C8H19N2O2PS2 (P-1) was studied in r2SCAN+rVV10, where its electrons per atom (filled shells, O 2p) equals 4.6, its band centre from the valence band top (filled shells, O 2p) equals -4.83 eV, its electrons per atom (filled shells, N 2p) equals 3.7, its band centre from the valence band top (filled shells, N 2p) equals -5.58 eV, its electrons per atom (filled shells, S 3p) equals 4.5 and its band centre from the valence band top (filled shells, S 3p) equals -1.24 eV.
La$_{3}$In$_{4}$ (No. 71) was studied in DFT (r2SCAN), where its electrons per atom (filled shells, In 5p) equals 2.2 and its band centre from the Fermi level (filled shells, In 5p) equals -1.66 eV.
Within DFT (r2SCAN), La$_{2}$YPdPt$_{2}$Sn$_{3}$ (No. 38) is found to have an electrons per atom (filled shells, Pd 4d) of 9.2, a band centre from the Fermi level (filled shells, Pd 4d) of -3.77 eV, an electrons per atom (filled shells, Pt 5d) of 9.0, a band centre from the Fermi level (filled shells, Pt 5d) of -3.55 eV, an electrons per atom (filled shells, Sn 5s) of 1.4 and a band centre from the Fermi level (filled shells, Sn 5s) of -7.75 eV.
Mg$_{2}$Ir$_{5}$B$_{2}$P (No. 127) was studied in DFT (r2SCAN), where its electrons per atom (filled shells, Ir 5d) equals 8.0, its band centre from the Fermi level (filled shells, Ir 5d) equals -3.87 eV, its electrons per atom (filled shells, B 2p) equals 2.7, its band centre from the Fermi level (filled shells, B 2p) equals -5.80 eV, its electrons per atom (filled shells, P 3p) equals 3.5 and its band centre from the Fermi level (filled shells, P 3p) equals -6.24 eV.
Within DFT (r2SCAN), BaGa$_{2}$Sb$_{2}$O$_{7}$ (No. 155) is found to have an electrons per atom (filled shells, Sb 5s) of 1.4, a band centre from the valence band top (filled shells, Sb 5s) of -5.73 eV, an electrons per atom (filled shells, Sb 5p) of 1.6, a band centre from the valence band top (filled shells, Sb 5p) of -2.94 eV, an electrons per atom (filled shells, O 2p) of 5.0 and a band centre from the valence band top (filled shells, O 2p) of -2.38 eV.
BaYAgSe$_{3}$ (No. 63) was studied in r2SCAN+rVV10, where its electrons per atom (filled shells, Ag 4d) equals 9.8, its band centre from the valence band top (filled shells, Ag 4d) equals -4.00 eV, its electrons per atom (filled shells, Ba 5p) equals 6.0, its band centre from the valence band top (filled shells, Ba 5p) equals -12.89 eV, its electrons per atom (filled shells, Y 4d) equals 1.8 and its electrons per atom (filled shells, Se 4p) equals 5.0.
Within DFT (r2SCAN), Ca$_{3}$Y$_{5}$S$_{8}$ (No. 166) is found to have an electrons per atom (filled shells, Y 4d) of 2.2, an electrons per atom (filled shells, S 3p) of 4.9 and a band centre from the Fermi level (filled shells, S 3p) of -5.23 eV.
Rb2Sc2HfTe6 (C2/m) was studied in r2SCAN+rVV10, where its electrons per atom (filled shells, Te 5p) equals 4.7 and its band centre from the valence band top (filled shells, Te 5p) equals -2.35 eV.
Within r2SCAN+U, VP2O7 (P-1) is found to have an electrons per atom (filled shells, V 3d) of 2.9, a band centre from the valence band top (filled shells, V 3d) of -3.86 eV, an electrons per atom (filled shells, P 3p) of 1.1, a band centre from the valence band top (filled shells, P 3p) of -6.50 eV, an electrons per atom (filled shells, O 2p) of 5.0 and a band centre from the valence band top (filled shells, O 2p) of -4.13 eV.
BaLaZn$_{2}$Si$_{2}$ (No. 164) was studied in DFT (r2SCAN), where its electrons per atom (filled shells, Zn 3d) equals 9.9, its band centre from the Fermi level (filled shells, Zn 3d) equals -7.51 eV, its electrons per atom (filled shells, Si 3p) equals 3.8 and its band centre from the Fermi level (filled shells, Si 3p) equals -2.12 eV.
La$_{2}$Y$_{3}$In$_{4}$ (No. 14) was studied in DFT (r2SCAN), where its electrons per atom (filled shells, In 5s) equals 1.2, its band centre from the Fermi level (filled shells, In 5s) equals -5.27 eV, its electrons per atom (filled shells, In 5p) equals 2.5 and its band centre from the Fermi level (filled shells, In 5p) equals -1.17 eV.
Within r2SCAN+rVV10, CaBi$_{2}$Cu$_{2}$O$_{4}$Se$_{2}$ (No. 139) is found to have an electrons per atom (filled shells, O 2p) of 5.0, a band centre from the Fermi level (filled shells, O 2p) of -2.08 eV, an electrons per atom (filled shells, Se 4p) of 4.7 and a band centre from the Fermi level (filled shells, Se 4p) of -3.10 eV.
NbO(AsO$_{4}$) (No. 33) was studied in DFT (r2SCAN), where its electrons per atom (filled shells, O 2p) equals 4.9 and its band centre from the valence band top (filled shells, O 2p) equals -2.17 eV.
Within DFT (r2SCAN), CoNiSi (Pnma) is found to have an electrons per atom (filled shells, Co 3d) of 8.0, a band centre from the Fermi level (filled shells, Co 3d) of -2.01 eV, an electrons per atom (filled shells, Ni 3d) of 8.9, a band centre from the Fermi level (filled shells, Ni 3d) of -2.07 eV, an electrons per atom (filled shells, Si 3p) of 3.0 and a band centre from the Fermi level (filled shells, Si 3p) of -4.91 eV.
Within DFT (r2SCAN), Sr$_{3}$Pd$_{2}$Al$_{9}$ (No. 71) is found to have an electrons per atom (filled shells, Pd 4d) of 9.4, a band centre from the Fermi level (filled shells, Pd 4d) of -3.65 eV, an electrons per atom (filled shells, Al 3p) of 2.4 and a band centre from the Fermi level (filled shells, Al 3p) of -2.73 eV.
Within DFT (r2SCAN), LaRu$_{2}$Ga$_{2}$ (No. 139) is found to have an electrons per atom (filled shells, La 5d) of 2.0, a band centre from the Fermi level (filled shells, La 5d) of -2.69 eV, an electrons per atom (filled shells, La 4f) of 0.2, a band centre from the Fermi level (filled shells, La 4f) of -1.71 eV, an electrons per atom (filled shells, Ru 4d) of 7.4 and a band centre from the Fermi level (filled shells, Ru 4d) of -2.40 eV.
SrAu$_{2}$ZnIn (No. 119) was studied in DFT (r2SCAN), where its electrons per atom (filled shells, Au 5d) equals 9.7, its band centre from the Fermi level (filled shells, Au 5d) equals -4.86 eV, its electrons per atom (filled shells, Zn 3d) equals 10, its band centre from the Fermi level (filled shells, Zn 3d) equals -7.53 eV, its electrons per atom (filled shells, In 5s) equals 1.6 and its band centre from the Fermi level (filled shells, In 5s) equals -5.61 eV.
Within DFT (r2SCAN), Bi4V2O11 (P21/c) is found to have an electrons per atom (filled shells, Bi 6s) of 1.8, a band centre from the valence band top (filled shells, Bi 6s) of -7.84 eV, an electrons per atom (filled shells, Bi 6p) of 1.3, a band centre from the valence band top (filled shells, Bi 6p) of -3.34 eV, an electrons per atom (filled shells, V 3d) of 2.9 and a band centre from the valence band top (filled shells, V 3d) of -3.52 eV.
Y3SbO7 (Cmcm) was studied in DFT (r2SCAN), where its electrons per atom (filled shells, Y 4d) equals 1.1, its band centre from the valence band top (filled shells, Y 4d) equals -2.45 eV, its electrons per atom (filled shells, Sb 5s) equals 0.7, its band centre from the valence band top (filled shells, Sb 5s) equals -7.95 eV, its electrons per atom (filled shells, Sb 5p) equals 1.1 and its band centre from the valence band top (filled shells, Sb 5p) equals -4.70 eV.
Within r2SCAN+rVV10, RbMgPuTe$_{3}$ (No. 11) is found to have an electrons per atom (filled shells, Rb 4p) of 6.0, a band centre from the valence band top (filled shells, Rb 4p) of -11.56 eV, an electrons per atom (filled shells, Pu 6d) of 2.1, an electrons per atom (filled shells, Pu 5f) of 5.3, a band centre from the valence band top (filled shells, Pu 5f) of -0.94 eV and an electrons per atom (filled shells, Te 5s) of 1.7.
V$_{5}$CrGa$_{2}$ (No. 139) was studied in DFT (r2SCAN), where its electrons per atom (filled shells, Ga 4p) equals 2.6 and its band centre from the Fermi level (filled shells, Ga 4p) equals -3.33 eV.
SrIn2Sn3 (C2/c) was studied in DFT (r2SCAN), where its electrons per atom (filled shells, In 5s) equals 1.4, its band centre from the Fermi level (filled shells, In 5s) equals -4.95 eV, its electrons per atom (filled shells, In 5p) equals 1.9, its band centre from the Fermi level (filled shells, In 5p) equals -3.15 eV, its electrons per atom (filled shells, Sn 5s) equals 1.6 and its band centre from the Fermi level (filled shells, Sn 5s) equals -6.88 eV.
Within DFT (r2SCAN), BaAu$_{2}$ZnSn (No. 119) is found to have an electrons per atom (filled shells, Ba 5p) of 6.0, a band centre from the Fermi level (filled shells, Ba 5p) of -13.73 eV, an electrons per atom (filled shells, Au 5d) of 9.7, a band centre from the Fermi level (filled shells, Au 5d) of -4.77 eV, an electrons per atom (filled shells, Zn 3d) of 10 and a band centre from the Fermi level (filled shells, Zn 3d) of -7.53 eV.
Y$_{5}$Ni$_{2}$ (No. 15) was studied in DFT (r2SCAN), where its electrons per atom (filled shells, Y 4d) equals 2.1, its band centre from the Fermi level (filled shells, Y 4d) equals -1.39 eV, its electrons per atom (filled shells, Ni 3d) equals 8.9 and its band centre from the Fermi level (filled shells, Ni 3d) equals -2.06 eV.
Within DFT (r2SCAN), IrPTe (No. 198) is found to have an electrons per atom (filled shells, Ir 5d) of 8.0, a band centre from the valence band top (filled shells, Ir 5d) of -2.86 eV, an electrons per atom (filled shells, P 3p) of 3.5, a band centre from the valence band top (filled shells, P 3p) of -3.75 eV, an electrons per atom (filled shells, Te 5s) of 1.8 and a band centre from the valence band top (filled shells, Te 5s) of -11.88 eV.
Sr2NiAuN (P4/mmm) was studied in DFT (r2SCAN), where its electrons per atom (filled shells, Ni 3d) equals 8.7, its band centre from the Fermi level (filled shells, Ni 3d) equals -2.21 eV, its electrons per atom (filled shells, Au 5d) equals 9.9, its band centre from the Fermi level (filled shells, Au 5d) equals -4.86 eV, its electrons per atom (filled shells, N 2p) equals 4.5 and its band centre from the Fermi level (filled shells, N 2p) equals -4.00 eV.
LaYTe$_{2}$ (No. 160) was studied in r2SCAN+rVV10, where its electrons per atom (filled shells, La 5d) equals 2.3, its electrons per atom (filled shells, La 4f) equals 0.2, its band centre from the Fermi level (filled shells, La 4f) equals -2.32 eV, its electrons per atom (filled shells, Y 4d) equals 2.2, its electrons per atom (filled shells, Te 5s) equals 1.6 and its band centre from the Fermi level (filled shells, Te 5s) equals -12.38 eV.
VW$_{2}$MoCr (No. 11) was studied in DFT (r2SCAN), where its electrons per atom (filled shells, V 3d) equals 3.8, its band centre from the Fermi level (filled shells, V 3d) equals -1.85 eV, its electrons per atom (filled shells, W 5d) equals 4.9, its band centre from the Fermi level (filled shells, W 5d) equals -2.94 eV, its electrons per atom (filled shells, Mo 4d) equals 5.3 and its band centre from the Fermi level (filled shells, Mo 4d) equals -2.68 eV.
Within DFT (r2SCAN), lanthanum yttrium zinc germanide (LaYZn2Ge2) (P6_3/mmc) is found to have an electrons per atom (filled shells, Zn 3d) of 9.9, a band centre from the Fermi level (filled shells, Zn 3d) of -7.67 eV, an electrons per atom (filled shells, Ge 4s) of 1.4, a band centre from the Fermi level (filled shells, Ge 4s) of -8.72 eV, an electrons per atom (filled shells, Ge 4p) of 3.5 and a band centre from the Fermi level (filled shells, Ge 4p) of -2.47 eV.
Within DFT (r2SCAN), Sr2Ca4La (P3m1) is found to have an electrons per atom (filled shells, La 5d) of 2.6, a band centre from the Fermi level (filled shells, La 5d) of -0.82 eV, an electrons per atom (filled shells, La 4f) of 0.1 and a band centre from the Fermi level (filled shells, La 4f) of -0.65 eV.
Within DFT (r2SCAN), Ce$_{2}$TaNbN$_{6}$ (No. 14) is found to have an electrons per atom (filled shells, Ce 5d) of 1.5, a band centre from the valence band top (filled shells, Ce 5d) of -3.19 eV, an electrons per atom (filled shells, Ce 4f) of 1.0, a band centre from the valence band top (filled shells, Ce 4f) of -1.49 eV, an electrons per atom (filled shells, Ta 5d) of 2.5 and a band centre from the valence band top (filled shells, Ta 5d) of -3.75 eV.
Within DFT (r2SCAN), V5Rh6Ge (Immm) is found to have an electrons per atom (filled shells, Ge 4p) of 2.9 and a band centre from the Fermi level (filled shells, Ge 4p) of -4.70 eV.